DFT results

Calculations on Zr3GeO8 (Amm2) with rigid-ion Morse (force field) yield a volume of the conventional unit cell (24 atoms) of 259.4 Å³ and a volume per atom of 10.81 Å³.
With rVV10, we obtain for HgTe (P3221) a unit cell volume of 196.1 Å³ and a number of formula units Z of 3.